Lu2Y2Ge3 (I213) by r2SCAN → total magnetic moment 0.00 μB/formula unit
Hf2VS6 (R-3) by r2SCAN+rVV10 (remark: another spin order may be lower) → total magnetic moment 1.01 μB/formula unit
Fe4Pt (I4/mmm) by PBEsol → total magnetic moment 10.95 μB/formula unit
KIr2As2 (I4/mmm) by r2SCAN → total magnetic moment 0.00 μB/formula unit
MnGa4 (Im-3m) by PBE0 → total magnetic moment 0.08 μB/formula unit
Hf6O (R-3) by r2SCAN → total magnetic moment 0.00 μB/formula unit
V2Mn2Co11Ge5 (R-3m) by PBE (remark: another spin order may be lower) → total magnetic moment 19.34 μB/formula unit
molysite (FeCl3) (R-3) by HSEsol → total magnetic moment 0.00 μB/formula unit
Ca2MnO3 (Immm) by HSE06 → total magnetic moment 0.00 μB/formula unit
ThNi3Ir2 (Cmmm) by r2SCAN → total magnetic moment 0.00 μB/formula unit
Ta2Mo4CrWN4 (I4mm) by LDA (remark: another spin order may be lower) → total magnetic moment 2.21 μB/formula unit
CaAgCuCl4 (P42/mnm) by r2SCAN → total magnetic moment 0.00 μB/formula unit
Sb3S4 (P-3m1) by r2SCAN+rVV10 → total magnetic moment 0.00 μB/formula unit
FePt2Ni8 (C2/m) by PBEsol → total magnetic moment 8.40 μB/formula unit
Co8Ir (I4/mmm) by r2SCAN → total magnetic moment 16.03 μB/formula unit
Na5Pd2Tl5 (R-3m) by r2SCAN → total magnetic moment 0.00 μB/formula unit
GdScGe (I4/mmm) by r2SCAN → total magnetic moment 8.05 μB/formula unit
La6TbTe8 (Fm-3m) by r2SCAN (remark: 4f moments left out) → total magnetic moment 0.00 μB/formula unit
L10 NiFe by PBEsol → total magnetic moment 3.20 μB/formula unit
LiOsAl2 (P4/mmm) by r2SCAN → total magnetic moment 0.00 μB/formula unit
HoRh6Ge4 (P-6m2) by r2SCAN (remark: 4f moments left out) → total magnetic moment 0.00 μB/formula unit
CrV2S4 (P-1) by BEEF-vdW → total magnetic moment 0.00 μB/formula unit
Pd4PtZnSe (P4/mmm) by r2SCAN → total magnetic moment 0.00 μB/formula unit
ZrV6P4 (P-6m2) by r2SCAN → total magnetic moment 2.28 μB/formula unit